formula, space group, theory, result
Sr₃Ni₄As₄, #71, r²SCAN, cell volume V 426.6 Å³; number of atoms in the cell 22
K3Cl2Br, P3m1, PBE, cell volume V (6 atoms) 203.1 Å³; volume per atom 33.85 Å³
Ca₆Sn₂O, #225, r²SCAN, cell volume V 954.1 Å³; number of formula units Z 4
Zr₂SiAsTe₂, #49, r2SCAN+rVV10, cell volume V (12 atoms) 279.5 Å³; volume per atom 23.29 Å³
Mg₃WN₄, #12, HSE06, cell volume V (32 atoms) 385.8 Å³
CaMoNiP2, I-4m2, r²SCAN, cell volume V (10 atoms) 171.8 Å³
Mg2CdZn3Se6, P3m1, N12, cell volume V (12 atoms) 235.1 Å³; volume per atom 19.59 Å³
LiAsClF₅, #1, r2SCAN+rVV10, cell volume V (Z = 1) 110.7 Å³
Sc₄AuZn₃, #123, r²SCAN, cell volume V 149.2 Å³; number of atoms in the cell 8
SrCaLaBiO₆, #7, HSE06, cell volume V 296.2 Å³; number of formula units Z 2
CrSn2, P6422, PBEsol, cell volume V 177.5 Å³; number of atoms in the cell 9; volume per atom 19.72 Å³
NaYTe₄O₁₀, #133, PBE, cell volume V (Z = 4) 1133 Å³; volume per atom 17.71 Å³
Mg₂AgPtSb₂, #115, r²SCAN, cell volume V 130.7 Å³; number of atoms in the cell 6; volume per atom 21.79 Å³
LuCuF₂Cl₂, #99, PBE+D3(BJ), cell volume V 104.6 Å³; number of atoms in the cell 6
CuPt₂Zn, #119, TM, cell volume V 110.4 Å³; number of atoms in the cell 8; volume per atom 13.81 Å³
Ge₇Si, #8, MACE-MPA-0 (machine-learned potential), cell volume V 366.5 Å³; number of formula units Z 2